Computed values

Task: estimate the GGA-PBEsol result for antifluorite lithium telluride.
Answer: hole mass (harmonic mean over directions) 0.448 m_e and highest zone-centre vibration of the computed cell 399.1 cm⁻¹